Simulation summary

- CoCuO2Rb in P21, No. 4: r2SCAN+U formation energy per atom -1.10 eV/atom
- BN4PSi in R3, No. 146: HSE06 hybrid DFT theoretical Eg (direct) 6.107 eV
- HfAuGa in F-43m, at 300 K: r2SCAN meta-GGA median mean free path Λ of thermal energy carriers 110 nm, median group velocity vg of the heat carriers 2.2 km/s, median phonon lifetime (heat-carrying modes) 41 ps
- Im-3 IrAs3(100) on Fd-3m ZnCr2O4(100): r2SCAN+rVV10 shortest interfacial contact distance 1.81 angstrom, interface dipole potential step ΔV -0.19 eV